Simulation summary

Calculations on Pd9PtAu2 (P4/mmm) with r2SCAN + spin-orbit coupling yield an orbital moment of Au for c-axis magnetisation of 0.025 μ_B and an Au orbital moment for magnetization along the a axis of 0.025 μ_B.
Calculations on HfMnAu4 (P4/mmm) with r2SCAN + spin-orbit coupling yield an orbital moment of Hf for c-axis magnetisation of 0.002 μ_B.
Calculations on NbCo4Ga3 (R-3m) with r2SCAN + spin-orbit coupling yield an orbital moment of Nb for c-axis magnetisation of -0.003 μ_B.
Calculations on Y2Mn2C3 (C2/m) with r2SCAN + spin-orbit coupling yield a Mn orbital moment for magnetization along [0.26 0 1] of -0.003 μ_B and an orbital magnetic moment of manganese with spins along the b axis of 0.000 μ_B.
With r2SCAN + spin-orbit coupling, we obtain for Y2V2Co15 (R-3m) a V orbital moment for magnetization along the a axis of -0.017 μ_B.
Calculations on MnPdRhS4 (Imma) with r2SCAN + spin-orbit coupling yield a Rh orbital moment for magnetization along the a axis of -0.003 μ_B.
Calculations on BaCo2AsP (I4mm) with r2SCAN + spin-orbit coupling yield an orbital moment of Co for c-axis magnetisation of 0.009 μ_B.
With r2SCAN + spin-orbit coupling, we obtain for NiAuS2 (R-3m) an orbital moment of Ni for c-axis magnetisation of 0.041 μ_B, an orbital moment of S for c-axis magnetisation of -0.005 μ_B, a Ni orbital moment for magnetization along the a axis of 0.039 μ_B and a S orbital moment for magnetization along the a axis of 0.001 μ_B.
With r2SCAN + spin-orbit coupling, we obtain for TiCoRhGe (F-43m) a Ti orbital moment for magnetization along the a axis of 0.006 μ_B, a Co orbital moment for magnetization along the a axis of 0.039 μ_B and a Rh orbital moment for magnetization along the a axis of 0.008 μ_B.
With r2SCAN + spin-orbit coupling, we obtain for W2MnB2 (P4/mbm) an orbital moment of Mn for c-axis magnetisation of 0.101 μ_B and a Mn orbital moment for magnetization along the a axis of 0.102 μ_B.
With r2SCAN + spin-orbit coupling, we obtain for CoNiRhIr (R3m) an orbital moment of Co for c-axis magnetisation of 0.089 μ_B, an orbital moment of Ni for c-axis magnetisation of 0.059 μ_B and a Ni orbital moment for magnetization along the a axis of 0.050 μ_B.
With r2SCAN + spin-orbit coupling, we obtain for Sc6Co5Pd (Cmmm) an orbital magnetic moment of palladium with spins along the b axis of 0.014 μ_B and a Pd orbital moment for magnetization along the a axis of 0.013 μ_B.
With r2SCAN + spin-orbit coupling, we obtain for Hf3Fe2Rh (P4/mmm) an orbital moment of Fe for c-axis magnetisation of 0.026 μ_B, an orbital moment of Rh for c-axis magnetisation of 0.006 μ_B and a Rh orbital moment for magnetization along the a axis of -0.006 μ_B.
With r2SCAN + spin-orbit coupling, we obtain for ScTa3Fe8 (R3m) an orbital moment of Sc for c-axis magnetisation of -0.007 μ_B and a Sc orbital moment for magnetization along the a axis of -0.005 μ_B.
Calculations on NiRh3Ir3 (P6_3/m) with r2SCAN + spin-orbit coupling yield an Ir orbital moment for magnetization along the a axis of 0.020 μ_B.
Calculations on InCrF6 (C2/m) with r2SCAN + spin-orbit coupling yield an orbital magnetic moment of chromium with spins along the b axis of -0.029 μ_B.